Calculated properties

formula, symmetry, functional, "highest vibration at Γ, without the longitudinal shift, in HSE06 [cm⁻¹]", scattering efficiency of the strongest Raman line above 50 cm⁻¹ in HSE06 [10⁻⁹ per cm and steradian], "scattering efficiency of all the Raman lines above 50 cm⁻¹, longitudinal ones aside, in HSE06 [10⁻⁹ per cm and steradian]", "share of the strongest Raman line in the spectrum's area, in HSE06 [%]"
BaCu3Sn4O12, Im-3, HSE, 673, 24.5, 83.8, 29